First-principles data

r2SCAN gives Ca2PtGa (space group Amm2) a unit cell volume (8 atoms) of 198.2 Å³. PBE gives double half-Heusler Ti2FeNiSb2 (space group I-42d) a unit cell volume (24 atoms) of 415.0 Å³ and a volume per atom of 17.29 Å³. r2SCAN predicts that PbGe2 (space group Cm) has a cell volume V of 343.5 Å³ and a number of atoms in the cell of 12. MACE-MPA-0 (machine-learned potential) predicts that YGaN2 (space group Cm) has a volume of the unit cell of 354.4 Å³ and a number of atoms in the cell of 24. PET-OMat-S (machine-learned potential) gives CaMnCl6 (space group R-3) a unit-cell volume (hexagonal axes) of 602.6 Å³ and a number of atoms in the cell of 24. PBE+D3(BJ) predicts that WMoN2F2 (space group P-6m2) has a conventional cell volume of 72.35 Å³, a number of formula units Z of 1 and a volume per atom of 12.06 Å³. r2SCAN predicts that KOsO3 (space group R-3) has a unit cell volume (hexagonal axes) of 445.2 Å³, a number of atoms in the cell of 30 and a volume per atom of 14.84 Å³. r2SCANh predicts that Mg3NiO4 (space group Pm-3m) has a unit-cell volume of 73.04 Å³ and a number of atoms in the cell of 8. r2SCAN gives Nb4N5 (space group I4/m) a unit-cell volume of 202.5 Å³ and a number of formula units Z of 2. MACE-MPA-0 (machine-learned potential) gives BaAu (space group Pnma) a conventional cell volume of 276.9 Å³ and a number of formula units Z of 4. PET-OMAD-S (machine-learned potential) gives SnBiSbS4 (space group I-4m2) a volume of the conventional unit cell of 342.3 Å³ and a number of atoms in the cell of 14. PET-OMat-S (machine-learned potential) gives Fe2Co4InGa (space group P4/mmm) a volume of the unit cell (8 atoms) of 99.99 Å³.